DFT results

* Sr₂NiAuP₂ in P6̄m2: r2SCAN cell volume 130.0 Å³, number of atoms in the cell 6
* Ba₆PdPt in P3̄1c: r2SCAN cell volume 802.4 Å³, number of formula units Z 2